Calculated properties

La2ScNbO7 (Ama2, No. 40); LDA; volume of the unit cell (44 atoms): 577.4 Å³
RbNH2SO3 (Pbca, No. 61); r2SCAN; volume of the unit cell (Z = 8): 837.1 Å³
HfGe2SiO8 (Immm, No. 71); r2SCAN; volume of the unit cell (24 atoms): 234.8 Å³
CsFeF5 (P4/m, No. 83); r2SCAN+U; volume of the unit cell: 125.6 Å³; number of atoms in the cell: 7; volume per atom: 17.95 Å³
Mo2GeSi3 (Aem2); LDA; volume of the unit cell: 322.7 Å³; number of formula units Z: 4
AcLaTl2Te4 (P2/m); r2SCAN; volume of the unit cell (8 atoms): 316.6 Å³
Hf2ZrC3 (P-3m1, No. 164); PET-OMAD-S (machine-learned potential); volume of the unit cell (6 atoms): 74.43 Å³
CuZnHgBTe4 (I-4, No. 82); r2SCAN0; volume of the unit cell (16 atoms): 415.9 Å³
Ca3Cu2Zn2P4 (P-3m1); BEEF-vdW; volume of the unit cell: 211.8 Å³; number of atoms in the cell: 11; volume per atom: 19.25 Å³
Ag4NiIn3 (P2/m, No. 10); PET-OMat-S (machine-learned potential); volume of the unit cell: 153.0 Å³; number of atoms in the cell: 8
Au (Im-3m, No. 229); LDA; volume of the unit cell (2 atoms): 33.38 Å³; volume per atom: 16.69 Å³
Ga3PAs2 (I-4m2, No. 119); r2SCAN; volume of the unit cell (12 atoms): 262.8 Å³
GaBNSb (P-6m2, No. 187); LDA; volume of the unit cell (4 atoms): 75.51 Å³
Zr2RuGe (P21/m); r2SCAN; volume of the unit cell (Z = 2): 151.4 Å³
β-PtI2 (P21/c); PET-OMat-S (machine-learned potential); volume of the unit cell (Z = 4): 475.8 Å³
TiMo2TaO8 (P-6m2, No. 187); rev-vdW-DF2; volume of the unit cell: 140.2 Å³; number of formula units Z: 1